Simulation summary

According to HSE06 hybrid DFT, cubic Ba2AgNbO6 (Fm-3m) has a volume of the conventional unit cell of 560.8 Å³ and a number of formula units Z of 4. According to r2SCAN meta-GGA, rhombohedral Hf2ZnAl3 (R-3m) has a cell volume (hexagonal axes) of 302.0 Å³, a number of atoms in the cell of 18 and a volume per atom of 16.78 Å³. At the SevenNet-l3i5 (machine-learned potential) level, monoclinic Na2NiO2 (P21/m) shows a unit-cell volume (10 atoms) of 123.9 Å³. According to r²SCAN+rVV10, triclinic W2MoO2Br11 (P1) has a cell volume of 1898 Å³ and a number of formula units Z of 4. At the CHGNet 0.3.0 (machine-learned potential) level, NbVB8 (C2/m) shows a unit-cell volume (20 atoms) of 166.0 Å³. At the r2SCAN meta-GGA level, hexagonal Ta2V3Cu (P63/mmc) shows a unit cell volume (12 atoms) of 174.6 Å³ and a volume per atom of 14.55 Å³. According to r²SCAN+U, monoclinic Pb2Cu(BO3)2 (P21/c) has a volume of the conventional unit cell of 279.2 Å³ and a number of formula units Z of 2. According to r²SCAN+rVV10, rhombohedral NpNBr (R-3m) has a unit cell volume (hexagonal axes) of 385.4 Å³ and a number of formula units Z of 6. According to r2SCAN meta-GGA, rhombohedral HfSi4C5 (R3m) has a volume of the unit cell (hexagonal axes, 30 atoms) of 342.0 Å³. At the r2SCAN meta-GGA level, orthorhombic Ca3TiO5 (Pnma) shows a unit cell volume of 533.2 Å³ and a number of formula units Z of 4. At the r2SCAN meta-GGA level, tetragonal CuAgAl (P4/nmm) shows a cell volume V of 87.78 Å³ and a number of formula units Z of 2. According to r2SCAN meta-GGA, tetragonal CsZn4Bi3 (P4/mmm) has a unit cell volume of 239.2 Å³, a number of formula units Z of 1 and a volume per atom of 29.90 Å³. At the r²SCAN+D3(BJ) level, triclinic InBrI2 (P-1) shows a cell volume V (8 atoms) of 337.7 Å³. According to PBEsol+D3, cubic Cs2CdPbBr6 (Fm-3m) has a cell volume (40 atoms) of 1427 Å³. At the r2SCAN meta-GGA level, hexagonal Ba2Sr3Ge3Si4 (P-62m) shows a unit cell volume of 326.3 Å³, a number of atoms in the cell of 12 and a volume per atom of 27.19 Å³. At the DFT (PBEsol) level, Ce2In (P63/mmc) shows a volume of the unit cell (6 atoms) of 163.9 Å³. At the r²SCAN+rVV10 level, orthorhombic TaMoAuPt (Pmmm) shows a cell volume V of 64.21 Å³ and a number of formula units Z of 1. At the r2SCAN meta-GGA level, rhombohedral SrCaSSe (R3m) shows a volume of the unit cell (hexagonal axes) of 323.1 Å³ and a number of formula units Z of 3. At the r2SCAN meta-GGA level, orthorhombic FrRbGaF5 (Pmmm) shows a unit-cell volume of 165.2 Å³, a number of formula units Z of 1 and a volume per atom of 20.65 Å³. At the r²SCAN+D3(BJ) level, trigonal Pt5SSe8Te (P3m1) shows a volume of the conventional unit cell of 315.7 Å³ and a number of formula units Z of 1. According to PET-OMAD-S (machine-learned potential), monoclinic Al2B4N3P3 (Cm) has a unit cell volume (24 atoms) of 312.2 Å³ and a volume per atom of 13.01 Å³. At the r²SCAN+rVV10 level, hexagonal RbNbSe2 (P63/mmc) shows a unit cell volume (Z = 2) of 189.7 Å³ and a volume per atom of 23.71 Å³. According to MACE-MPA-0+D3(BJ) (machine-learned potential), C3H5AuClN (P21/m) (remark: doubtful: it relaxed to a cell whose proportions differ from the given one's by over 8%) has a unit cell volume (Z = 2) of 298.5 Å³ and a volume per atom of 13.57 Å³. According to r2SCAN meta-GGA, tetragonal CaRu2Ge2 (I4/mmm) has a unit cell volume of 180.5 Å³, a number of atoms in the cell of 10 and a volume per atom of 18.05 Å³.